Computed values

AgNiIrF6 in P-31c, at 300 K by r2SCAN+U => median speed (heat carriers along the best direction) 1.4 km/s, median lifetime (heat carriers along the best direction) 5.5 ps
MgHfNb7C6As4 in Pm by r²SCAN => volume 14.7 Å³ per atom
Na2LuMoO4(PO4) in Ibca, substitutional Ho impurity at the Na site, in the growth that favours it most by r2SCAN with HSE06 band edges (remark: further charges may be stable) => formation energy with Fermi level at valence band top (charge +2) -6.68 eV, formation energy with Fermi level at valence band top (charge +1) -2.40 eV, formation energy with Fermi level at valence band top (charge 0) 2.44 eV
ScIrSi2 in Pnma by r²SCAN => plasma frequency 2.51 eV, rms Fermi velocity 5.07 ×10⁵ m/s, resistivity times mean free path 41.4 ×10⁻¹⁶ Ω m², lowest plasma frequency 1.14 eV, highest plasma frequency 3.48 eV, resistivity times mean free path along best axis 24.0 ×10⁻¹⁶ Ω m²